Crystal	Space group	Case	Functional	Remark	Result
SrCaY2In4	No. 166	-	r2SCAN	-	mean interband ε2 from 800 to 2500 nm 18
PbB2SnO6	R-3	-	r2SCAN+rVV10	-	electron effective mass 0.51 electron masses
Ga6Te4SeS	No. 8	two-dimensional (2D) nanosheet, 1 layer	N12	doubtful	surface electron affinity 3.4 eV
AsTe2	P-3m1	-	r2SCAN+rVV10	-	states at the Fermi level 0.58 per eV per atom
SrCu2O4	No. 88	-	r2SCAN with HSE06 band edges	-	p type limit above valence band 0.69 eV; n type limit below conduction band -1.54 eV
Cs3Na3As2	No. 166	neutral vacancy on the Cs sublattice (V_Cs) (13-fold site), 32-atom cell, from the pure elements	PET-OMat-S (machine-learned potential)	-	formation energy 0.8 eV
La3MgPt	C2/m	-	r2SCAN	-	interband ε2 (3 eV) 6.8; interband ε2 (5 eV) 6.2
La2Ag15In2	No. 166	-	r2SCAN	-	states at the Fermi level per eV per atom of its element (La 5d) 1.71; states at the Fermi level per eV per atom of its element (La 4f) 0.10; states at the Fermi level per eV per atom of its element (Ag 4d) 0.069; states at the Fermi level per eV per atom of its element (In 5s) 0.042; states at the Fermi level per eV per atom of its element (In 5p) 0.80